DFT results

Crystal	Space group	Theory	Surface ionisation energy (IE) of the most stable crystal face calculated with HSE06 [eV]	Depth of the HSE06 conduction band minimum below the vacuum level [eV]
TlBO3(10-14) surface	R-3c	HSE06, with the vacuum from r2SCAN+rVV10	7.91	5.60